Computed values

Formula	Symmetry	Theory	Remark	Result
hexagonal SrAuSb	P-6m2, No. 187	r2SCAN+rVV10	-	net magnetic moment μ 0.0 μB/atom
monoclinic Rh2S2BrCl	Cm, No. 8	r2SCAN+rVV10	-	conduction-band mass along the layers 0.41 mₑ; m*_DOS (electrons) 0.71 mₑ; conduction band effective density of states N_c at 300 K 1.5e+19 cm⁻³; splitting between the lowest and second-lowest conduction bands 0.68 eV; hole eff. mass 1.7 mₑ; in-plane m_h* 1.8 mₑ
Ca4In3Al	P4/mmm	r²SCAN	-	Fermi-level DOS projected onto Ca 3d orbitals (per eV per Ca atom) 0.30; Fermi-level DOS projected onto In 5s orbitals (per eV per In atom) 0.040; Fermi-level DOS projected onto In 5p orbitals (per eV per In atom) 0.44; Fermi-level DOS projected onto Al 3p orbitals (per eV per Al atom) 0.45
orthorhombic YBO3	Pnma, No. 62	PBEsol	doubtful: it relaxed to a cell whose proportions differ from the given one's by over 8%	calculated band gap 3.7 eV
Fm-3m YP(100) on R3m MoS2(0001)	-	r2SCAN+rVV10	this method failed a lab check: work of separation	work of interfacial separation 0.435 J/m²
Cu3Al	P4/mmm	r²SCAN	-	ρ 7.45 g/cm³
rhombohedral Mg3In2S6	R3, No. 146	r2SCAN+rVV10 and r2SCAN	-	largest thickness-shear coupling k² 9.5 %; largest effective e_31 of a substrate-clamped film 0.57 C m⁻²; maximum thin-film energy harvesting figure of merit 3.5 GPa
tetragonal Ca2ScNi7P3	I-4m2, No. 119	r²SCAN	-	d_NN(Ni–P) 2.18 Å; nearest-neighbour Ni–Ni distance 2.60 Å; d_NN(Sc–Ni) 2.60 Å; d_NN(Ca–P) 2.87 Å